DFT results

rhombohedral CsAg2SbCl6 in No. 146 was studied in r2SCAN+rVV10, where its ΔE_hull equals 57 meV per atom, its atomisation energy per atom equals 2.94 eV atom⁻¹, its density ρ equals 4.04 g/cm³ and its SOC-corrected formation energy equals -1.154 eV atom⁻¹.